With PBEsol+DMFT, we obtain for FeCoAl2 (space group Fm-3m) an electronic heat capacity coefficient γ of 9.732 mJ/(mol K²).
Calculations on La3Mg2Ag (space group P4/mmm) with DFT-r2SCAN yield an energy above hull of 11 meV/atom, a cohesive energy of 3.18 eV/atom, a states at Fermi level of 0.79 per eV per atom, an unenhanced Sommerfeld coefficient of 11.22 mJ/(mol K²) and a density of 5.26 g/cm³.